r2SCAN meta-GGA gives the (111) facet of PbSr<sub>2</sub>O<sub>4</sub> (Pbam) (terminated by 2 O, with Sr beneath) a theoretical surface gap of 1.65 eV.

r2SCAN+rVV10 predicts that the (10-10) surface of trigonal Te (P3121) (ending in Te over Te and Te) has a theoretical surface gap of 0.31 eV.

r2SCAN meta-GGA gives the (01-12) facet of Pb<sub>8</sub>InRb<sub>5</sub> (R-3m) (RbPb-terminated, with Rb beneath) a theoretical surface gap of 0.30 eV.

r2SCAN+U predicts that the (10-1) facet of FeCaO<sub>2</sub>Cl (C2/m) (Cl-terminated, with FeO<sub>2</sub> beneath) has a theoretical surface gap of 2.59 eV.

r2SCAN+rVV10 predicts that the (10-10) facet of CdOHCl (P6<sub>3</sub>mc) (terminated by a half-occupied layer of O<sub>2</sub>H<sub>2</sub>, with CdCl beneath) has a theoretical surface gap of 2.59 eV.

r2SCAN meta-GGA gives the (001) surface of DyTaO4 (P2/c) (ending in O over O and DyTa) (remark: 4f levels left out) a theoretical surface gap of 4.19 eV.

r2SCAN+rVV10 gives the (100) facet of Cs<sub>2</sub>PSe<sub>5</sub> (P-1) (Se-terminated, with Cs beneath) a theoretical surface gap of 1.58 eV.

r2SCAN meta-GGA gives the (010) facet of BaP<sub>10</sub> (Cmc2<sub>1</sub>) (BaP-terminated, with 2 P beneath) a theoretical surface gap of 1.25 eV.

r2SCAN meta-GGA predicts that the (110) facet of SmBS<sub>3</sub> (Pna2<sub>1</sub>) (B-terminated, with 2 S beneath) (remark: 4f levels left out) has a theoretical surface gap of 2.33 eV.